Calculated properties

At the r2SCAN level, Ti<sub>4</sub>HfSe<sub>8</sub> (R-3m, no. 166) shows a Hf 5d projected DOS at the Fermi level (states/eV per Hf atom) of 0.23, a Ti 3d projected DOS at the Fermi level (states/eV per Ti atom) of 1.11 and a Se 4p projected DOS at the Fermi level (states/eV per Se atom) of 0.089.
According to r2SCAN, Zn<sub>2</sub>LaBaGe<sub>2</sub> (P-3m1, no. 164) has a Ba 5d projected DOS at the Fermi level (states/eV per Ba atom) of 0.96, a La 5d projected DOS at the Fermi level (states/eV per La atom) of 1.33, a La 4f projected DOS at the Fermi level (states/eV per La atom) of 0.078, a Zn 3d projected DOS at the Fermi level (states/eV per Zn atom) of 0.008, a Ge 4s projected DOS at the Fermi level (states/eV per Ge atom) of 0.004 and a Ge 4p projected DOS at the Fermi level (states/eV per Ge atom) of 0.14.
According to r2SCAN, Ga<sub>4</sub>CuPtSr<sub>2</sub> (Amm2, no. 38) has a Sr 4d projected DOS at the Fermi level (states/eV per Sr atom) of 0.41, a Pt 5d projected DOS at the Fermi level (states/eV per Pt atom) of 0.24, a Cu 3d projected DOS at the Fermi level (states/eV per Cu atom) of 0.10, a Ga 4s projected DOS at the Fermi level (states/eV per Ga atom) of 0.056 and a Ga 4p projected DOS at the Fermi level (states/eV per Ga atom) of 0.42.
According to r2SCAN, Ga<sub>2</sub>Y<sub>3</sub>Si<sub>3</sub> (Cmcm, no. 63) has an Y 4d projected DOS at the Fermi level (states/eV per Y atom) of 0.54, a Ga 4s projected DOS at the Fermi level (states/eV per Ga atom) of 0.049, a Ga 4p projected DOS at the Fermi level (states/eV per Ga atom) of 0.19 and a Si 3p projected DOS at the Fermi level (states/eV per Si atom) of 0.17.
According to r2SCAN, Ni<sub>2</sub>KP<sub>2</sub> (C2/m, no. 12) has a Ni 3d projected DOS at the Fermi level (states/eV per Ni atom) of 0.33 and a P 3p projected DOS at the Fermi level (states/eV per P atom) of 0.28.
At the r2SCAN level, ZnAu<sub>6</sub>Cu<sub>5</sub> (P2/m, no. 10) shows a Cu 3d projected DOS at the Fermi level (states/eV per Cu atom) of 0.10, an Au 5d projected DOS at the Fermi level (states/eV per Au atom) of 0.089 and a Zn 3d projected DOS at the Fermi level (states/eV per Zn atom) of 0.006.
At the r2SCAN level, VTiP<sub>2</sub> (P-3m1, no. 164) shows a Ti 3d projected DOS at the Fermi level (states/eV per Ti atom) of 0.99, a V 3d projected DOS at the Fermi level (states/eV per V atom) of 0.88 and a P 3p projected DOS at the Fermi level (states/eV per P atom) of 0.096.
At the r2SCAN level, YMgAgGa (F-43m) shows an Y 4d projected DOS at the Fermi level (states/eV per Y atom) of 0.58, an Ag 4d projected DOS at the Fermi level (states/eV per Ag atom) of 0.037, a Ga 4s projected DOS at the Fermi level (states/eV per Ga atom) of 0.014 and a Ga 4p projected DOS at the Fermi level (states/eV per Ga atom) of 0.34.
At the r2SCAN level, La2Fe2Co15 (R-3m) shows a La 5d projected DOS at the Fermi level (states/eV per La atom) of 0.47, a La 4f projected DOS at the Fermi level (states/eV per La atom) of 0.071, a Fe 3d projected DOS at the Fermi level (states/eV per Fe atom) of 0.40 and a Co 3d projected DOS at the Fermi level (states/eV per Co atom) of 0.68.
At the r2SCAN level, Pd<sub>3</sub>NiSc<sub>4</sub> (P4/mmm, no. 123) shows a Sc 3d projected DOS at the Fermi level (states/eV per Sc atom) of 0.64, a Ni 3d projected DOS at the Fermi level (states/eV per Ni atom) of 0.45 and a Pd 4d projected DOS at the Fermi level (states/eV per Pd atom) of 0.18.
According to r2SCAN+rVV10, Ag<sub>2</sub>Sr<sub>3</sub>As<sub>4</sub> (C2/m, no. 12) has a Sr 4d projected DOS at the Fermi level (states/eV per Sr atom) of 0.047, an Ag 4d projected DOS at the Fermi level (states/eV per Ag atom) of 0.020, an As 4s projected DOS at the Fermi level (states/eV per As atom) of 0.020 and an As 4p projected DOS at the Fermi level (states/eV per As atom) of 0.16.
According to r2SCAN, La6RhGe2 (P-62m) has a La 5d projected DOS at the Fermi level (states/eV per La atom) of 1.18, a La 4f projected DOS at the Fermi level (states/eV per La atom) of 0.14, a Rh 4d projected DOS at the Fermi level (states/eV per Rh atom) of 0.48, a Ge 4s projected DOS at the Fermi level (states/eV per Ge atom) of 0.025 and a Ge 4p projected DOS at the Fermi level (states/eV per Ge atom) of 0.24.